Calculated properties

compound  space group  system  functional  remark  result
Li (100)/Ge₂As₂Te₅ (0001) interface  -  -  r2SCAN+rVV10  this method failed a lab check: work of separation  W_sep 3.67 J/m^2
orthorhombic SrNH  Pnma, #62  C substituting for N  r2SCAN with HSE06 band edges  -  zero-phonon line for hole capture in charge state -1 1.72 eV; Franck-Condon shift dFC for capture of a hole by a center of charge -1 0.69 eV; ⟨ħω⟩ (h⁺ capture, initial q = -1) 47 meV; Huang–Rhys factor (lower bound) for hole capture in the -1 charge state 14.9; classical activation barrier to radiationless hole capture at a centre of charge -1 0.38 eV; vertical emission energy for radiative hole capture by the -1 state 1.03 eV
tetragonal MgZn₂O₃  I-4m2, #119  under biaxial strain of -2.25% in the (110) plane  rigid-ion Morse (force field)  -  mean atomic volume 12 Å³ per atom
MoRuIrO6  P3m1  +1% biaxial strain in the (0001) plane, other dimensions held  revTPSS  -  magnetic moment 0.2 μB/atom
Sr4Bi2O  I4/mmm  electrons  HSE06 + spin-orbit coupling  -  peak thermoelectric power factor per relaxation time at 300 K 3.9 ×10¹⁰ W/(m K² s); peak thermoelectric power factor per relaxation time at 600 K 15 ×10¹⁰ W/(m K² s); peak thermoelectric power factor per relaxation time at 900 K 29 ×10¹⁰ W/(m K² s)
YMn2Co2  I4/mmm  +1% biaxial strain in the (110) plane  PBEsol  doubtful  magnetic moment 0.0 μB/atom
Li4Ta3NbO12  R3  holes  r2SCAN + spin-orbit coupling  -  Seebeck coefficient α for a doping density of 1e+18/cm³ at 600 K 847 μV/K; Seebeck coefficient α for a doping density of 1e+19/cm³ at 600 K 649 μV/K; Seebeck coefficient α for a doping density of 1e+20/cm³ at 600 K 451 μV/K; Seebeck coefficient α for a doping density of 1e+21/cm³ at 600 K 259 μV/K
Hf2Pt2InSb  I-42d  -  r2SCAN shifted to the HSE06 gap  -  theoretical absorption onset relative to the band gap 0.40 eV; direct absorption onset at α = 10 μm⁻¹ 2.09 eV; α at 589 nm (direct transitions only) 11 per μm; photovoltaic efficiency limit of a 0.5 μm film from direct optical transitions 20.9 %
tetragonal ZrTi₂In₄  I4/mmm, #139  -  r²SCAN  -  absorption cross section per particle volume (C_abs/V) for a small sphere immersed in water, 400 to 700 nm 14 μm²/μm³; absorption cross section per particle volume (C_abs/V) for a small sphere immersed in water, 700 to 1350 nm 5.7 μm²/μm³
triclinic Bi₄MgO₈  P1, #1  -  r²SCAN  -  effective mass of holes at an angle of 10° to [011] 0.46 m₀; effective mass of holes at an angle of 15° to [01−1] 2.3 m₀; hole eff. mass (8° from bc-plane normal) 7.5 m₀
tetragonal FeCu₄S₄  I-42m, #121  -  r²SCAN  -  unit cell dimension a 5.333 Å; lattice constant c 10.53 Å; density ρ 4.860 g/cm3; average nearest-neighbor distance ⟨dNN⟩ 2.290 Å; shortest Cu–neighbor distance in the first coordination shell 2.293 Å; longest Cu bond length in the first coordination shell 2.302 Å
orthorhombic Li₂Si₃O₇  Pbcm, #57  [100] axis strained uniaxially by +0.8%  DD-r2SCANH  -  theoretical band gap Eg 9.8 eV
orthorhombic LiSrSb  Pnma, #62  free carriers (electrons)  HSE06 + spin-orbit coupling  -  Seebeck coefficient α for a doping density of 1e+18/cm³ at 300 K -430 μV/K; Seebeck coefficient α for a doping density of 1e+19/cm³ at 300 K -239 μV/K; Seebeck coefficient α for a doping density of 1e+20/cm³ at 300 K -106 μV/K; Seebeck coefficient α for a doping density of 1e+21/cm³ at 300 K -38 μV/K
Ge7F16  Cc  -  r2SCAN+rVV10  -  elastic tensor component C46 -0.8 GPa
orthorhombic MgScZrN₃  Imm2, #44  -  HSE06  -  theoretical minimum vertical gap between the valence and conduction bands 2.11 eV; theoretical band gap including spin-orbit coupling 1.41 eV
orthorhombic In₃Ga₂AlAs₆  Pmm2, #25  neutral As monovacancy (site 2 of 4), 24-atom host supercell, chemical potentials taken from the elemental phases  SCAN+rVV10  doubtful: it includes the strain energy of another functional's geometry  formation enthalpy 2.8 eV